With r2SCAN, we obtain for a (010)-oriented monoclinic InMg4 surface (space group P21/m) (remark: on (010), next to Mg) a dissociative adsorption barrier of gas-phase NH3 (r2SCAN) of 0.82 eV, a r2SCAN NH3* dissociation barrier of 1.50 eV, a r2SCAN saddle-point energy for NH3 dissociation of 0.825 eV and a dissociative chemisorption energy of NH3 with fragments on neighbouring sites at the r²SCAN level of -0.97 eV.
Calculations on a (201)-oriented orthorhombic S3Sc4 surface (space group Cmmm) with r2SCAN (remark: on (201), with the saddle 0.09 eV below the gas) yield a dissociative adsorption barrier of gas-phase NH3 (r2SCAN) of 0.00 eV.